Compound  Symmetry  Functional  CV,m at 50 K [J/(mol K)]  CV,m at 100 K [J/(mol K)]  CV,m at 200 K [J/(mol K)]  CV,m at 298 K [J/(mol K)]  CV,m at 600 K [J/(mol K)]  CV,m at 1000 K [J/(mol K)]
CaPdTeO6  P-31c, #163  r²SCAN  19.8  59.4  124.2  162.9  205.2  216.9
C10H6CaN4O4  I41/amd, #141  r2SCAN+rVV10  62  123  200  268  420  512